Simulation summary

ScWN₃ in P2₁/m, monoclinic | r²SCAN | lowest optical phonon at the zone centre (negative if imaginary): 80.31 cm⁻¹ | mean linear thermal expansion coefficient at 300 K: 5.979 10⁻⁶/K | mean Grüneisen parameter at 300 K: 0.724 | heat capacity at constant pressure at 300 K: 89.25 J/(mol K) | entropy at 298.15 K: 88.70 J/(mol K)
amorphous Ga32Sn30Zn21Zr17 oxide | r²SCAN+rVV10 (remark: a learned potential made the glass) | vibrational entropy at 300 K: 2.41 k_B per atom | zero-point energy: 67.4 meV/atom
La₂Rh₃Ir₃B₄ in P2/m, monoclinic | r²SCAN | energy above hull: 47 meV/atom | cohesive energy: 6.58 eV/atom | states at Fermi level: 0.41 per eV per atom | unenhanced Sommerfeld coefficient: 11.6 mJ/(mol K²) | density: 12.13 g/cm³ | formation energy with spin-orbit coupling: -0.712 eV/atom
LaRhAg in Cmcm, orthorhombic | r²SCAN | energy above hull: 57 meV/atom | cohesive energy: 4.58 eV/atom | states at Fermi level: 0.52 per eV per atom | unenhanced Sommerfeld coefficient: 3.66 mJ/(mol K²) | density: 8.66 g/cm³
Ca₃Zn₁₁ in Immm, orthorhombic | r²SCAN | energy above hull: 9 meV/atom | cohesive energy: 1.87 eV/atom | states at Fermi level: 0.35 per eV per atom | unenhanced Sommerfeld coefficient: 11.5 mJ/(mol K²) | density: 5.52 g/cm³
Mn₂Ge in I4/mmm, tetragonal | r²SCAN | energy above hull: 25 meV/atom | cohesive energy: 3.60 eV/atom | states at Fermi level: 0.51 per eV per atom | unenhanced Sommerfeld coefficient: 3.60 mJ/(mol K²) | density: 6.82 g/cm³
Hf3Zr2Mn in Cmmm | r²SCAN | energy above hull: 90 meV/atom | cohesive energy: 5.59 eV/atom | states at Fermi level: 0.54 per eV per atom | unenhanced Sommerfeld coefficient: 7.62 mJ/(mol K²) | density: 10.43 g/cm³ | formation energy with spin-orbit coupling: 0.022 eV/atom
Zn₂V₃O₈ in C2/m, monoclinic | r²SCAN+U | vibrational entropy (50 K): 13 J/(mol K) | vibrational entropy (100 K): 53 J/(mol K) | vibrational entropy (200 K): 150 J/(mol K) | vibrational entropy (298 K): 237 J/(mol K) | vibrational entropy (600 K): 429 J/(mol K) | vibrational entropy (1000 K): 586 J/(mol K)